Calculated properties

Task: estimate the r²SCAN result for Ag3NiLa4 (Pmm2, #25).
Answer: plasma frequency 2.96 eV, rms Fermi velocity 3.25 ×10⁵ m/s, resistivity times mean free path 19.9 ×10⁻¹⁶ Ω m², lowest plasma frequency 2.44 eV, highest plasma frequency 3.27 eV and resistivity times mean free path along best axis 16.0 ×10⁻¹⁶ Ω m²

Q: What does r²SCAN give for Pd8GeBi2 (C2/m, #12)?
A: The plasma frequency is 3.91 eV, the rms Fermi velocity is 5.38 ×10⁵ m/s, the resistivity times mean free path is 18.4 ×10⁻¹⁶ Ω m², the lowest plasma frequency is 3.31 eV, the highest plasma frequency is 4.44 eV and the resistivity times mean free path along best axis is 14.8 ×10⁻¹⁶ Ω m².

Q: What does r²SCAN give for Nb3CrRu2 (Cmmm)?
A: The plasma frequency is 3.81 eV, the rms Fermi velocity is 4.31 ×10⁵ m/s, the resistivity times mean free path is 15.8 ×10⁻¹⁶ Ω m², the lowest plasma frequency is 3.60 eV, the highest plasma frequency is 4.05 eV and the resistivity times mean free path along best axis is 13.7 ×10⁻¹⁶ Ω m².

Q: What does r²SCAN give for NiY2La (P4/mmm, #123)?
A: The plasma frequency is 4.03 eV, the rms Fermi velocity is 3.84 ×10⁵ m/s, the resistivity times mean free path is 12.3 ×10⁻¹⁶ Ω m², the lowest plasma frequency is 3.31 eV, the highest plasma frequency is 4.35 eV and the resistivity times mean free path along best axis is 10.8 ×10⁻¹⁶ Ω m².

Task: estimate the r²SCAN result for RuMn2Sc3Ge3 (Amm2, #38).
Answer: plasma frequency 2.25 eV, rms Fermi velocity 2.47 ×10⁵ m/s, resistivity times mean free path 25.4 ×10⁻¹⁶ Ω m², lowest plasma frequency 0.89 eV, highest plasma frequency 3.46 eV and resistivity times mean free path along best axis 11.2 ×10⁻¹⁶ Ω m²

Task: estimate the r²SCAN result for InAu8 (I4/mmm, #139).
Answer: plasma frequency 7.53 eV, rms Fermi velocity 11.5 ×10⁵ m/s, resistivity times mean free path 10.4 ×10⁻¹⁶ Ω m², lowest plasma frequency 7.38 eV, highest plasma frequency 7.81 eV and resistivity times mean free path along best axis 9.71 ×10⁻¹⁶ Ω m²

Task: estimate the r²SCAN result for SrCaSn (P63/mmc).
Answer: plasma frequency 1.35 eV, rms Fermi velocity 5.30 ×10⁵ m/s, resistivity times mean free path 148 ×10⁻¹⁶ Ω m², lowest plasma frequency 1.29 eV, highest plasma frequency 1.46 eV and resistivity times mean free path along best axis 138 ×10⁻¹⁶ Ω m²

Task: estimate the r²SCAN result for Bi2Pd3Sb2 (C2/m, #12).
Answer: plasma frequency 4.83 eV, rms Fermi velocity 7.27 ×10⁵ m/s, resistivity times mean free path 16.0 ×10⁻¹⁶ Ω m², lowest plasma frequency 4.33 eV, highest plasma frequency 5.23 eV and resistivity times mean free path along best axis 13.7 ×10⁻¹⁶ Ω m²

Task: estimate the r²SCAN result for Zn7La (Immm, #71).
Answer: plasma frequency 5.49 eV, rms Fermi velocity 7.44 ×10⁵ m/s, resistivity times mean free path 13.6 ×10⁻¹⁶ Ω m², lowest plasma frequency 4.85 eV, highest plasma frequency 5.86 eV and resistivity times mean free path along best axis 11.8 ×10⁻¹⁶ Ω m²

Task: estimate the r2SCAN+rVV10 result for Y6NiSb2 (P-62m).
Answer: plasma frequency 2.22 eV, rms Fermi velocity 3.00 ×10⁵ m/s, resistivity times mean free path 32.0 ×10⁻¹⁶ Ω m², lowest plasma frequency 1.38 eV, highest plasma frequency 3.32 eV and resistivity times mean free path along best axis 15.0 ×10⁻¹⁶ Ω m²

Task: estimate the r2SCAN+rVV10 result for PtCs4H6 (Im-3m, #229).
Answer: plasma frequency 1.84 eV, rms Fermi velocity 3.05 ×10⁵ m/s, resistivity times mean free path 48.9 ×10⁻¹⁶ Ω m² and spin polarisation of current 29 %

Task: estimate the r²SCAN result for AlYCa2 (P4mm, #99).
Answer: plasma frequency 2.65 eV, rms Fermi velocity 3.70 ×10⁵ m/s, resistivity times mean free path 28.5 ×10⁻¹⁶ Ω m², lowest plasma frequency 2.44 eV, highest plasma frequency 3.01 eV and resistivity times mean free path along best axis 22.1 ×10⁻¹⁶ Ω m²